Computed values

formula & symmetry & theory & result \\
\hline
KFe2I8 & C2/m & r2SCAN+U+rVV10 & electron mass (at 23° from [101]) 2.6 m_e; electron mass (at 12° from [10−1]) 49 m_e \\
AgPuBr4 & C2/m & r2SCAN+rVV10 & electron mass (along a) 48 m_e \\
rhombohedral NaCd4P3 & R-3m & r²SCAN & electron mass (in the ab plane) 0.063 m_e; electron mass (along c) 0.21 m_e \\
orthorhombic K2HgF4 & Fdd2 & r²SCAN & electron mass (along a) 0.64 m_e; electron mass (along b) 0.68 m_e; electron mass (along c) 0.79 m_e \\
monoclinic Rb3SmTm2Te6 & C2/m & r2SCAN+rVV10 & electron mass (along b) 0.42 m_e; electron mass (along a) 0.42 m_e; electron mass (normal to the ab plane) 0.72 m_e \\
LaPdBr & P-3m1 & r2SCAN+rVV10 & electron mass (in the ab plane) 4.5 m_e; electron mass (along c) 17 m_e \\
monoclinic Li2Ag3PuO6 & C2/m & r²SCAN & electron mass (at 8° from the normal to the ab plane) 1.3 m_e; electron mass (along b) 1.6 m_e; electron mass (at 8° from a) 6.6 m_e \\
monoclinic Y2Ag3BiSe6 & C2/m & r²SCAN & electron mass (along b) 0.18 m_e; electron mass (at 4° from c) 0.66 m_e; electron mass (at 4° from the normal to the bc plane) 6.1 m_e \\
orthorhombic RbLuBeS3 & Cmcm & r²SCAN & electron mass (along a) 0.30 m_e; electron mass (along b) 1.2 m_e; electron mass (along c) 1.2 m_e \\
monoclinic MnS6Br2 & C2/m & r2SCAN+rVV10 & electron mass (along b) 0.52 m_e; electron mass (at 5° from [10−1]) 0.60 m_e; electron mass (at 29° from the normal to the ab plane) 7.9 m_e \\
KAgPuS3 & Cmcm & r2SCAN+rVV10 & electron mass (along a) 3.5 m_e; electron mass (along c) 7.3 m_e \\
CsZn2SbBr8 & R-3 & r2SCAN+rVV10 & electron mass (in the ab plane) 0.65 m_e; electron mass (along c) 7.5 m_e \\
rutile manganous fluoride & P4_2/mnm & r2SCAN+U & electron mass (in the ab plane) 0.54 m_e; electron mass (along c) 0.51 m_e \\
tetragonal BaSrCl2F2 & P4mm & r²SCAN & electron mass (in the ab plane) 0.47 m_e; electron mass (along c) 1.2 m_e \\
monoclinic Rb3PmSb2Te6 & C2/m & r2SCAN+rVV10 & electron mass (along a) 0.35 m_e; electron mass (along b) 0.38 m_e; electron mass (normal to the ab plane) 3.8 m_e \\
monoclinic Tl3LaY2Se6 & C2/m & r2SCAN+rVV10 & electron mass (along a) 0.61 m_e; electron mass (along b) 0.92 m_e; electron mass (normal to the ab plane) 2.8 m_e \\